## monoclinic Ba6NSe2I3 [C2/m]
r2SCAN+rVV10 results
distance to the convex hull: 26 meV per atom
cohesive energy per atom: 4.09 eV atom⁻¹
Fermi-level density of states: 0.45 per eV per atom
unrenormalised electronic heat capacity coefficient: 12.8 mJ/(mol K²)
density: 5.26 g/cm3
formation energy E_f calculated with spin–orbit coupling (SOC): -1.762 eV atom⁻¹

## orthorhombic Ca3MnP3 [Imm2]
r2SCAN meta-GGA results
distance to the convex hull: 89 meV per atom
cohesive energy per atom: 3.93 eV atom⁻¹
Fermi-level density of states: 0.26 per eV per atom
unrenormalised electronic heat capacity coefficient: 4.20 mJ/(mol K²)
density: 2.75 g/cm3

## cubic MoFeSi [F-43m]
r2SCAN meta-GGA results
distance to the convex hull: 110 meV per atom
cohesive energy per atom: 5.21 eV atom⁻¹
Fermi-level density of states: 0.04 per eV per atom
unrenormalised electronic heat capacity coefficient: 0.27 mJ/(mol K²)
density: 7.17 g/cm3

## orthorhombic Sr3Pt3Al2 [Pnma]
r2SCAN meta-GGA results
distance to the convex hull: 2 meV per atom
cohesive energy per atom: 4.66 eV atom⁻¹
Fermi-level density of states: 0.30 per eV per atom
unrenormalised electronic heat capacity coefficient: 5.76 mJ/(mol K²)
density: 7.69 g/cm3
formation energy E_f calculated with spin–orbit coupling (SOC): -0.927 eV atom⁻¹

## orthorhombic Pd5Al3 [Cmmm]
PET-OMAD-S (machine-learned potential) results
lowest zone-center optical phonon frequency (negative if imaginary): 57.61 cm^-1
average linear CTE at 300 K: 12.15 ppm/K
Grüneisen parameter at 300 K: 2.236
Cp at 300 K: 190.16 J/(mol K)
S_298.15: 254.72 J/(mol K)

## rhombohedral Ca5Cu2Ga2As4S2 [R-3m]
r2SCAN+rVV10, harmonic, at constant volume results
constant-volume heat capacity at 298 K (r2SCAN, harmonic approximation): 351 J/(mol K)

## orthorhombic V12MnSi3 [Pmmm]
r2SCAN meta-GGA results
distance to the convex hull: 7 meV per atom
cohesive energy per atom: 4.98 eV atom⁻¹
Fermi-level density of states: 0.86 per eV per atom
unrenormalised electronic heat capacity coefficient: 32.3 mJ/(mol K²)
density: 6.10 g/cm3

## monoclinic Ti4Mo2Zn3C3 [C2/c]
r2SCAN meta-GGA results
distance to the convex hull: 103 meV per atom
cohesive energy per atom: 5.26 eV atom⁻¹
Fermi-level density of states: 0.69 per eV per atom
unrenormalised electronic heat capacity coefficient: 19.4 mJ/(mol K²)
density: 6.34 g/cm3

## tetragonal Ta3VCr2Co2 [I4mm]
PBEsol+DMFT results
γel: 22.496 mJ/(mol K²)

## YMg2 Laves phase
r2SCAN meta-GGA results
constant-volume heat capacity at 50 K: 22.5 J/(mol K)
constant-volume heat capacity at 100 K: 48.9 J/(mol K)
constant-volume heat capacity at 200 K: 66.3 J/(mol K)
constant-volume heat capacity at 298 K: 70.8 J/(mol K)
constant-volume heat capacity at 600 K: 73.8 J/(mol K)
constant-volume heat capacity at 1000 K: 74.4 J/(mol K)

## orthorhombic Ca2LaPt2PdSn3 [Amm2]
PBEsol+DMFT results
γel: 11.016 mJ/(mol K²)

## cubic Ta3CuAl2C [Fd-3m]
r2SCAN meta-GGA results
distance to the convex hull: 0.0 meV per atom
cohesive energy per atom: 6.61 eV atom⁻¹
Fermi-level density of states: 0.33 per eV per atom
unrenormalised electronic heat capacity coefficient: 5.39 mJ/(mol K²)
density: 11.3 g/cm3
formation energy E_f calculated with spin–orbit coupling (SOC): -0.536 eV atom⁻¹

## CeIrSi2 [Cmcm]
r2SCAN meta-GGA results
distance to the convex hull: 8 meV per atom
cohesive energy per atom: 6.11 eV atom⁻¹
Fermi-level density of states: 0.90 per eV per atom
unrenormalised electronic heat capacity coefficient: 8.48 mJ/(mol K²)
density: 8.68 g/cm3

## orthorhombic YRhIn2 [Cmcm], biaxially strained by +0.8% in the (100) plane
PBEsol+DMFT results
γel: 6.520 mJ/(mol K²)

## HoNiSn2 [Pnma]
r2SCAN meta-GGA results
remark: 4f levels left out
distance to the convex hull: 0.0 meV per atom
Fermi-level density of states: 0.32 per eV per atom
unrenormalised electronic heat capacity coefficient: 3.00 mJ/(mol K²)
density: 8.98 g/cm3
formation energy E_f calculated with spin–orbit coupling (SOC): -0.588 eV atom⁻¹

## Mn5Ge3 [P63/mcm]
r2SCAN meta-GGA results
distance to the convex hull: 0.0 meV per atom
cohesive energy per atom: 3.67 eV atom⁻¹
Fermi-level density of states: 0.41 per eV per atom
unrenormalised electronic heat capacity coefficient: 7.76 mJ/(mol K²)
density: 7.31 g/cm3

## tetragonal La2RhIr3Ge4 [P-4m2]
r2SCAN meta-GGA results
distance to the convex hull: 0.0 meV per atom
cohesive energy per atom: 5.92 eV atom⁻¹
Fermi-level density of states: 0.53 per eV per atom
unrenormalised electronic heat capacity coefficient: 12.6 mJ/(mol K²)
density: 11.08 g/cm3
formation energy E_f calculated with spin–orbit coupling (SOC): -0.892 eV atom⁻¹

## orthorhombic Cu2FeO4 [Imma]
r2SCAN+U, quasi-harmonic to first order, at constant pressure, with the electrons' part, if any results
isobaric heat capacity Cp at 300 K from r2SCAN with a Hubbard U correction: 140.0 J/(mol K)

## cubic Sr2H3F [Pn-3m]
DFT (PBEsol) results
average ε∞: 3.473
average linear CTE at 300 K: 14.85 ppm/K
Grüneisen parameter at 300 K: 1.265
Cp at 300 K: 96.84 J/(mol K)
S_298.15: 113.22 J/(mol K)
long-wavelength index of refraction (isotropic average): 1.864

## monoclinic NbWS3Se [P21/m]
PBEsol+DMFT results
γel: 5.970 mJ/(mol K²)

## tetragonal CaFeP [P4/nmm]
r2SCAN+rVV10 results
distance to the convex hull: 94 meV per atom
cohesive energy per atom: 4.35 eV atom⁻¹
Fermi-level density of states: 0.11 per eV per atom
unrenormalised electronic heat capacity coefficient: 0.81 mJ/(mol K²)
density: 3.99 g/cm3

## tetragonal Sc2RuCo [P4/mmm]
r2SCAN meta-GGA results
S_298.15: 117.32 J/(mol K)

## AgCuNi2F8 [Cmmm]
r2SCAN meta-GGA results
distance to the convex hull: 38 meV per atom
cohesive energy per atom: 3.81 eV atom⁻¹
Fermi-level density of states: 0.30 per eV per atom
unrenormalised electronic heat capacity coefficient: 8.5 mJ/(mol K²)
density: 5.10 g/cm3

## cubic TmAl3 [Pm-3m]
r2SCAN meta-GGA results
phonon contribution to the entropy (T = 50 K): 6.4 J/(mol K)
phonon contribution to the entropy (T = 100 K): 28.8 J/(mol K)
phonon contribution to the entropy (T = 200 K): 75.6 J/(mol K)
phonon contribution to the entropy (T = 298 K): 110.0 J/(mol K)
phonon contribution to the entropy (T = 600 K): 176.4 J/(mol K)
phonon contribution to the entropy (T = 1000 K): 226.8 J/(mol K)